At the r2SCAN level, scandium gallium antimonide (Sc$_{10}$Ga$_{3}$Sb$_{3}$) (P$\bar{6}$2m) shows an electron population outside the atomic regions per formula unit of 0.07.
At the r²SCAN+rVV10 level, barium bismuth sulfide (Ba$_{4}$BiS$_{2}$) (Cmcm) shows an electron population outside the atomic regions per formula unit of 0.18.
According to r2SCAN, Bi1 Ca6 Si2 (Immm) has an electron population outside the atomic regions per formula unit of 1.24.
According to r2SCAN, CaLa2YFe (P4/mmm) has an electron population outside the atomic regions per formula unit of 0.12.
At the r2SCAN level, La$_{3}$Mg$_{11}$ intermetallic (Immm) shows an electron population outside the atomic regions per formula unit of 0.82.
At the r²SCAN+rVV10 level, As3 La8 N1 P3 (R$\bar{3}$m) shows an electron population outside the atomic regions per formula unit of 0.19.
According to r2SCAN, Sc5O (C2/c) has an electron population outside the atomic regions per formula unit of 0.44.
According to r2SCAN, Hf$_{5}$In$_{3}$ intermetallic (P4/mmm) has an electron population outside the atomic regions per formula unit of 0.36.
According to r2SCAN, strontium calcium hydride (Sr$_{6}$CaH$_{12}$) (R$\bar{3}$) has an electron population outside the atomic regions per formula unit of 0.10.
At the r2SCAN level, LaY$_{2}$Mg$_{2}$ intermetallic (Cmcm) shows an electron population outside the atomic regions per formula unit of 0.08.
According to r2SCAN, Y$_{3}$MgAl intermetallic (Cmcm) has an electron population outside the atomic regions per formula unit of 0.15.
At the r2SCAN level, Ca$_{5}$Y intermetallic (P2/m) shows an electron population outside the atomic regions per formula unit of 0.49.